First-principles data

Formula	Theory	MCIA on GaN(0001) (mismatch ≤ 2%) [Å²]	Misfit strain for the best simple lattice match to GaN(0001) [%]
fergusonite YNbO4	r2SCAN	184	10.1